Calculated properties

Q: What does r2SCAN+rVV10 give for TlBaF5 (Pnma, orthorhombic)?
A: The atomic volume is 14.5 Å3/atom.

Q: What does r2SCAN+U give for Mn2O(SO4) (I41/amd, tetragonal)?
A: The shear modulus is 40 GPa and the Young's modulus E is 107 GPa.

Task: estimate the hybrid DFT (HSE06) result for AgNiTc2O8 (C2/m).
Answer: maximum absolute local magnetic moment on Ni (atomic-sphere integration) 1.66 Bohr magnetons and maximum absolute local magnetic moment on Tc (atomic-sphere integration) 0.21 Bohr magnetons

Task: estimate the r2SCAN+U result for Co2B2O5 (P-1, triclinic) (T/K = 600).
Answer: lattice heat conductivity 3.0 W/m-K, isotope-pure lattice thermal conductivity (LTC) 3.1 W/m-K, κ_lat (grain size 100 nm) 2.6 W/m-K, lattice heat diffusivity 0.84 mm²/s, ρc_v 3.59 MJ/(m³ K) and anharmonic phonon line width in % of frequency (heat-capacity-weighted average) 5.2

Q: What does hybrid DFT (HSE06) give for YScInN3 (P3m1, trigonal) (biaxially strained by -1.5% in the (10-10) plane)?
A: The calculated direct gap Eg,dir is 3.089 eV.

Q: What does DFT (r2SCAN) give for Y4Rh7Sb6 (Im-3m, cubic)?
A: The net magnetic moment μ is 0.00 μB/atom.

Task: estimate the r2SCAN+U result for Sr2Fe2F10·H2O (Cmce, orthorhombic).
Answer: net magnetic moment μ 0.00 μB/atom

Q: What does DFT (r2SCAN) give for the 99Ru Mössbauer spectrum of Y4Ru2CuZn (R-3m)?
A: The Ru IS vs. Ru metal is 0.08 mm/s, the Ru quadrupole coupling constant is -0.01 mm/s, the Ru-site Vzz is -0.115 ×10²¹ V/m² and the quadrupole asymmetry parameter for ruthenium is 0.00.

Q: What does r2SCAN with hybrid band edges give for an a-Zr0.7Y0.3O1.85 gate dielectric on 4H-SiC (remark: a learned potential made the glass)?
A: The valence-band offset ΔEv (barrier for holes) is 2.253 eV.

Task: estimate the DFT (r2SCAN) result for EuSi6ON8 (Imm2, orthorhombic).
Answer: DOS effective mass md* of the conduction band 0.29 mₑ, NC (300 K) 3.9e+18 cm⁻³, energy difference from the first conduction band to the next with the same spin 0.75 eV, energy distance to the bottom of the conduction band of opposite spin 0.30 eV, density of states effective mass of holes 35 mₑ and effective density of states for holes at T = 300 K 5.1e+21 cm⁻³

Task: estimate the r2SCAN shifted to the HSE06 gap result for Na2Cu(NO3)4 (P21/c, monoclinic).
Answer: absorption threshold for vertical transitions at α = 1 μm⁻¹ 4.88 eV, calculated absorption edge offset above Eg 0.85 eV, absorption threshold for vertical transitions at α = 10 μm⁻¹ 4.92 eV, 589 nm absorption coefficient due to k-conserving transitions 0.00 per μm and ideal solar cell efficiency η (thickness L = 0.5 μm, direct absorption) 0.0 %

Q: What does MACE-MPA-0 (machine-learned potential) give for Rb4SeTe (R-3m, rhombohedral)?
A: The atomic volume is 48.6 Å3/atom.